| Formula | Space group | Case | Method | Bulk modulus [GPa] | measured |
|---|---|---|---|---|---|
| CuNiCo$_2$ | P2/m, no. 10 | - | EAM (force field) | 167 | - |
| rock-salt TiC | - | - | DFT (PBEsol) | 269 | bulk modulus = 240 GPa |
| NiPdPtGe | Fmmm | - | DFT (r2SCAN) | 198 | - |
| WGeTi | I4mm, no. 107 | - | SevenNet-l3i5 (machine-learned potential) | 200 | - |
| antifluorite K$_2$S | - | - | PET-OMAD-S (machine-learned potential) | 19 | - |
| L10 PdAu | P4/mmm | - | DFT (PBEsol) | 191 | - |
| NaLi3H4 | Pm-3m | - | DFT (PBE) | 32 | - |
| 2H-NbLiS$_2$ | - | - | DFT (PBEsol) | 88 | - |
| PbBaRa | Pnma, no. 62 | - | r2SCAN+rVV10 | 21 | - |
| CuNaO | I4/mmm, no. 139 | - | r2SCAN+rVV10 | 55 | - |
| V$_2$SiB$_2$ | P6$_3$/mmc, no. 194 | - | DFT (r2SCAN) | 230 | - |
| AuAg2Cd | P-3m1 | - | PET-MAD-S 1.6 (machine-learned potential) | 90 | - |
| VWGeSi$_3$ | P4mm, no. 99 | - | DFT (PBEsol) | 196 | - |
| δ-HfN | - | - | DFT-LDA | 309 | bulk modulus = 260 GPa |
| Al$_2$GaInAsP$_2$Sb | Pm, no. 6 | superlattice period 1 + 1 | PET-MAD-S 1.6 (machine-learned potential) | 63 | - |
| half-Heusler YNiBi | F-43m | - | PET-OMAD-S (machine-learned potential) | 87 | - |
| SrBa$_3$S$_4$ | Pm$\bar{3}$m, no. 221 | - | PET-OMAD-S (machine-learned potential) | 45 | - |
| graphite (C) | P6$_3$/mmc, no. 194 | - | rev-vdW-DF2 | 160 | bulk modulus = 33 GPa (graphite, 298 K) |
| LaCr2Si2C | P4/mmm | - | DFT (r2SCAN) | 142 | - |
| Ir2CuAl | P4/mmm | - | DFT (PBEsol) | 259 | - |
| RuWMo2 | Fm-3m | - | PET-MAD-S 1.6 (machine-learned potential) | 208 | - |
| PtPdRhSi | C2/m, no. 12 | without spin polarization | DFT (r2SCAN) | 213 | - |
| AlScN$_2$ | P4/mmm, no. 123 | - | DFT-LDA | 241 | - |
| wurtzite SiGe | - | - | DFT (PBEsol) | 81 | - |